Computed values

At the DFT-r2SCAN level, tetragonal Zr<sub>2</sub>Pt<sub>2</sub>GaBi (space group I-42d, No. 122) (remark: signs depend on the cell's orientation) shows a second-harmonic coefficient (d14) of 162 pm/V.

At the DFT-r2SCAN level, tetragonal Na<sub>4</sub>SnSe<sub>4</sub> (space group P-42<sub>1</sub>c, No. 114) (remark: signs depend on the cell's orientation) shows a second-harmonic coefficient (d14) of 11.2 pm/V.

According to DFT-r2SCAN, orthorhombic BaLaON (space group Pca2<sub>1</sub>, No. 29) (remark: signs depend on the cell's orientation) has a second-harmonic coefficient (d33) of -18.0 pm/V, a second-harmonic coefficient (d31) of 13.2 pm/V and a second-harmonic coefficient (d32) of 10.5 pm/V.

At the DFT-r2SCAN level, SrMgF4 (space group Cmc21) (remark: signs depend on the cell's orientation) shows a second-harmonic coefficient (d33) of 0.06 pm/V, a second-harmonic coefficient (d31) of -0.02 pm/V and a second-harmonic coefficient (d32) of 0.01 pm/V.

According to DFT-r2SCAN, tetragonal BaSrZrO<sub>4</sub> (space group I4mm, No. 107) (remark: signs depend on the cell's orientation) has a second-harmonic coefficient (d33) of -1.15 pm/V and a second-harmonic coefficient (d31) of 0.35 pm/V.

At the DFT-r2SCAN level, triclinic Bi<sub>4</sub>MgO<sub>8</sub> (space group P1, No. 1) (remark: signs depend on the cell's orientation) shows a second-harmonic coefficient (d22) of 27.5 pm/V, a second-harmonic coefficient (d33) of -22.1 pm/V, a second-harmonic coefficient (d11) of 16.9 pm/V, a second-harmonic coefficient (d32) of -11.9 pm/V, a second-harmonic coefficient (d16) of 8.97 pm/V and a second-harmonic coefficient (d31) of 5.12 pm/V.

According to DFT-r2SCAN, rhombohedral AgTaO<sub>3</sub> (space group R3c, No. 161) (remark: signs depend on the cell's orientation) has a second-harmonic coefficient (d33) of -4.38 pm/V, a second-harmonic coefficient (d22) of -1.29 pm/V and a second-harmonic coefficient (d31) of -1.08 pm/V.